[r2SCAN+rVV10] Bi1 Br6 Tl3 (P42/m, No. 84): volume = 33.0 Å³/atom
[revTPSS] Mg2SiO4 (magnesium orthosilicate) (Fd-3m, No. 227), pressure: 7.5 GPa: electron effective mass = 0.38 m_e